Simulation summary

According to PET-MAD-S 1.6 (machine-learned potential), Ca2AuN in Cmcm has a unit-cell volume (Z = 4) of 316.2 Å³ and a volume per atom of 19.76 Å³.
At the r²SCAN+rVV10 level, orthorhombic ScCuIn2 in Cmcm, orthorhombic shows a cell volume V (16 atoms) of 311.0 Å³.